First-principles data

tetragonal Nd4Si2O7Se3 [I41/amd] by DFT (r2SCAN) -> isochoric specific heat at 298 K 0.317 J/(g K)